We ran LDA on K_{La} in BCo2LaP [I4mm, No. 107] (1-in-5 replacement) (remark: doubtful: it includes the strain energy of another functional's geometry) and found that its substitution energy E_sub is 2.5 eV. When Zr_{Ti} (12-fold site) in AlGa2Ge5Ti4 [C2, No. 5] (1-in-16 replacement) is calculated with r²SCAN, the substitution energy E_sub is -0.6 eV. We ran optPBE-vdW on V substituting for Nb in Hf4NbC4 [I4/m] (1 in 4) (remark: doubtful: it includes the strain energy of another functional's geometry) and found that its substitution energy E_sub is 0.6 eV. When Ti_{Ta} (site 1 of 2) in AlB8Ta3 [P6/mmm, No. 191] (1-in-12 replacement) is calculated with GGA-PBEsol, the substitution energy E_sub is -1.6 eV. When Ag substituting for Cu in SrAu2Cu [R-3m] (1 in 8) is calculated with PET-OMat-S (machine-learned potential), the substitution energy E_sub is 0.0 eV. When Ba_{La} in Al9Ca2La [R-3m, No. 166] (1-in-4 replacement) is calculated with r²SCAN, the substitution energy E_sub is 1.1 eV. When In substituting for Zn in HfCu4Zn4 [I4/mmm] (1 in 12) is calculated with BLYP (remark: doubtful: it includes the strain energy of another functional's geometry), the substitution energy E_sub is 0.4 eV. We ran r²SCAN on Te_{Se} (next to 1 In and 3 Sn) in In3Se8Sn3 [R-3m, No. 166] (1-in-16 replacement) and found that its substitution energy E_sub is 0.5 eV.